DFT results

diiron boride (Fe2B) (space group I4/mcm)
functional: GGA-PBE
cell volume V (12 atoms): 110.1 Å³